First-principles data

monoclinic Pd-Ag-Au compound Pd3AgAu in C2/m by r²SCAN → PDOS(E_F) of palladium 4d orbitals per eV per atom of Pd 1.28, PDOS(E_F) of silver 4d orbitals per eV per atom of Ag 0.077, PDOS(E_F) of gold 5d orbitals per eV per atom of Au 0.26